{"compound": "Ag2V3PoS6", "space_group": "P-62m", "method": "DFT (r2SCAN)", "cell volume per atom [Å^3/atom]": 18.4}
{"compound": "monoclinic ZrO2", "space_group": "P21/c", "system": "interstitial Ti", "method": "r2SCAN with HSE06 band edges", "zero-phonon transition energy for electron capture by the q = +4 defect [eV]": 2.70, "lattice reorganization energy λ (e⁻ capture, initial q = +4) [eV]": 1.02, "mean phonon energy of the q → q − 1 electron-capture transition with q = +4 [meV]": 65, "lower limit on the Huang–Rhys factor for electron capture by a center of charge +4": 15.6, "photoluminescence peak energy for radiative recombination of a conduction-band electron with the defect in charge state +4 [eV]": 1.68}
{"compound": "SrCa₃O₄", "space_group": "Pm3̄m, No. 221", "system": "interstitial O, Δμ at the growth limit of lowest defect ΔH_f", "method": "r2SCAN with HSE06 band edges", "remark": "further charges may be stable", "formation energy at the VBM for charge state 0 [eV]": 1.96, "formation energy at the VBM for charge state -1 [eV]": 4.89, "formation energy at the VBM for charge state -2 [eV]": 7.74}
{"compound": "Cs₂Cd₄ZnSnSe₈", "space_group": "C2/c, No. 15", "method": "hybrid DFT (HSE06)", "calculated direct gap E_g^dir [eV]": 1.89}
{"compound": "Sr₅FeMo₄O₁₅", "space_group": "P1, No. 1", "method": "r2SCAN+U", "maximum sphere-projected spin moment [μ_B]": 3.92}
{"compound": "non-crystalline O-In-Ga-Zn (14.3 at.% In, 14.3 at.% Ga and 14.3 at.% Zn, balance O)", "system": "Zn-on-Ga antisite, averaged over sites", "method": "hybrid DFT (HSE06)", "remark": "this method missed its lab check; a learned potential made the glass; only 3 of 6 sites gave a value", "vertical charge transition level above the VBM, charge -1 to 0 [eV]": 0.10, "E_c − E_vert(-1→0) [eV]": 2.67}
{"compound": "IrIn₂", "space_group": "Fddd, No. 70", "method": "DFT (r2SCAN)", "product of resistivity and electron mean free path along the least favourable axis [×10⁻¹⁶ Ω m²]": 16.0}
{"compound": "orthorhombic magnesium germanium nitride", "space_group": "Pna2₁, No. 33", "system": "(100) surface plane, outermost layer N, subsurface MgGeN, from the bulk band edges", "method": "DFT (r2SCAN)", "surface electron affinity (EA) [eV]": 2.48}
{"compound": "Zr₆MnAu", "space_group": "I4/mmm, No. 139", "method": "DFT (r2SCAN)", "bulk modulus K [GPa]": 100}
{"compound": "HfSe₃ (101̄) with a Th₂N₂Te (103) overlayer", "method": "r2SCAN+rVV10 with HSE06 band edges", "hole barrier from Th₂N₂Te into HfSe₃ [eV]": -0.36, "electron barrier from HfSe₃ into Th₂N₂Te [eV]": 0.86}
{"compound": "CaPt", "space_group": "Cmcm, No. 63", "method": "DFT (r2SCAN)", "bulk modulus K [GPa]": 66}
{"compound": "Sr2Au3Ge", "space_group": "Pmm2", "method": "DFT (r2SCAN)", "unscreened Drude plasma energy [eV]": 4.21, "minimum unscreened plasma energy over polarizations [eV]": 3.91, "energy of the lowest plasmon mode [eV]": 11.33, "plasmonic figure of merit −ε′/ε″ at 633 nm": 0.22, "percentage of solar radiation absorbed by an opaque slab [%]": 44, "fraction of daylight transmitted by a 10-nm-thick film [%]": 36}
{"compound": "a-Nd₀.₇Ca₀.₃O₁.₃₅ in contact with GaN", "method": "r2SCAN with hybrid band edges", "remark": "a learned potential made the glass; this method failed a lab check: barrier for electrons; 4f levels left out", "conduction-band offset ΔE_c (Nd₀.₇Ca₀.₃O₁.₃₅ relative to GaN) [eV]": 1.775}
{"compound": "Hf₃NbC₂N₂", "space_group": "P6̄m2, No. 187", "method": "DFT (r2SCAN)", "cell volume per atom [Å^3/atom]": 11.8}
{"compound": "Bi3GaS6", "space_group": "Cmc21", "method": "r2SCAN+rVV10", "B/G ratio": 3.01, "compressional wave velocity [km/s]": 3.80, "sound velocity v_T (shear mode) [km/s]": 1.82, "mean sound speed [km/s]": 2.05, "θ_Debye [K]": 211, "amorphous limit of the lattice thermal conductivity [W/(m K)]": 0.49}
{"compound": "LaAuTeS", "space_group": "R3̄m, No. 166", "method": "r2SCAN+rVV10", "B/G ratio": 4.01, "compressional wave velocity [km/s]": 2.93, "sound velocity v_T (shear mode) [km/s]": 1.27, "mean sound speed [km/s]": 1.43, "θ_Debye [K]": 140, "amorphous limit of the lattice thermal conductivity [W/(m K)]": 0.33}
{"compound": "PbMn2I6", "space_group": "C2/m", "system": "sheet, 2 layers", "method": "r2SCAN+rVV10", "largest on-site spin moment [μ_B]": 4.648}
{"compound": "MgAl2SiO6", "space_group": "R-3m", "method": "DFT (r2SCAN)", "magnetic moment [Bohr magnetons per atom]": 0.00}
{"compound": "Hf₃B₃C", "space_group": "Cmcm, No. 63", "system": "(101) surface plane", "method": "DFT (r2SCAN)", "workfunction [eV]": 3.78}
{"compound": "TlAuPSe₂S", "space_group": "C2/m, No. 12", "method": "r2SCAN+rVV10 shifted to the HSE06 gap", "calculated energy difference ΔE (absorption onset minus band gap) [eV]": 0.51, "absorption threshold for vertical transitions at α = 10 μm⁻¹ [eV]": 2.97, "direct contribution to the absorption coefficient at 589 nm [per μm]": 0.020, "η_max of an ideal 0.5 μm thick solar cell (direct transitions only) [%]": 11.9}
{"compound": "YAu contact on diamond (111)", "method": "DFT (r2SCAN)", "interface energy [J/m^2]": 3.42}
{"compound": "C₂H₈Cl₅Hg₂N", "space_group": "P2₁/c, No. 14", "method": "r2SCAN+rVV10", "B/G ratio": 2.51, "compressional wave velocity [km/s]": 2.36, "sound velocity v_T (shear mode) [km/s]": 1.20, "mean sound speed [km/s]": 1.35, "θ_Debye [K]": 162, "amorphous limit of the lattice thermal conductivity [W/(m K)]": 0.43}
{"compound": "BaWN₃", "space_group": "C2, No. 5", "method": "DFT (r2SCAN)", "electric field gradient V_zz at Ba [×10²¹ V/m²]": 8.52, "electric field gradient asymmetry η at the barium nucleus": 0.55, "Ba NQCC (absolute value) [MHz]": 48.6, "maximum barium nuclear quadrupole resonance (NQR) frequency [MHz]": 25.5, "electric field gradient V_zz at W [×10²¹ V/m²]": -17.5, "electric field gradient asymmetry η at the tungsten nucleus": 0.24}
{"compound": "Sb(SH)S", "space_group": "Pnma, No. 62", "system": "compare: mixture", "method": "DFT-LDA", "DFT-LDA atomic volume [Å^3/atom]": 18.83, "E_f (LDA) [eV atom⁻¹]": -0.297}